DFT results

Sr3Bi2O in #63 was studied in r2SCAN+rVV10, where its states at the Fermi level equals 0.15 per eV per atom.
Ca2Zn4GaAl3 in #115 was studied in r2SCAN, where its states at the Fermi level equals 0.34 per eV per atom.
Within r2SCAN, ScIr2Al in #123 is found to have a states at the Fermi level of 0.11 per eV per atom.
CaPd2Au5 in #55 was studied in r2SCAN, where its states at the Fermi level equals 0.25 per eV per atom.
MnRhGa2 in P4/mmm was studied in r2SCAN, where its states at the Fermi level equals 0.37 per eV per atom.
Within r2SCAN, TaV5S2 in #71 is found to have a states at the Fermi level of 0.72 per eV per atom.
Ba2AuZn3In4 in #115 was studied in r2SCAN, where its states at the Fermi level equals 0.46 per eV per atom.
AgGa3Al4 in Imm2 was studied in r2SCAN, where its states at the Fermi level equals 0.35 per eV per atom.